With HSE06 with spin-orbit coupling, we obtain for NaYPd6O8 (space group Pm-3) a difference between the direct and fundamental band gaps (HSE06+SOC) of 0.00 eV and a spin–orbit lowering of the HSE06 gap Eg of 0.08 eV.
With HSE06 with spin-orbit coupling, we obtain for bismuthinite (Bi2S3) (space group Pnma) a difference between the direct and fundamental band gaps (HSE06+SOC) of 0.02 eV and a spin–orbit lowering of the HSE06 gap Eg of 0.52 eV.